DFT results

| Formula | Space group | Method | Result |
|---|---|---|---|
| trigonal TaSi3C4 | P3m1, #156 | DFT (PBEsol) | elastic constant C33 492.2 GPa; elastic constant C44 67.86 GPa; Poisson's ratio (Hill average) 0.269; longitudinal speed of sound in a polycrystal 8.023 km/s; transverse speed of sound in a polycrystal 4.513 km/s; elastic Debye temperature 667.5 K |
| tetragonal CrZnAl2 | I4/mmm, #139 | r2SCAN meta-GGA | largest atomic moment 2.88 μB; magnetisation 0.00 T; size of the spin polarisation at Fermi level 0.0 %; lead of parallel spins over the best other order -152 meV per magnetic atom |
| cubic CaHfRh2 | Fm-3m, #225 | r2SCAN meta-GGA | width of the hyperbolic range of photon energy 0.00 eV; chroma C* 18; lightness L* 75; redness a* 1; yellowness b* 18; least plasma energy over polarisations 4.89 eV |
| cubic TlPb3Se4 | Pm-3m, #221 | DFT (PBEsol) | logarithmic mean energy of the phonons that couple 5.7 meV; London penetration depth without defects 139 nm; coherence length without defects 28 nm; spread of the superconducting gap over the Fermi surface 111 %; product of λ and the phonons' mean square energy 69 meV² |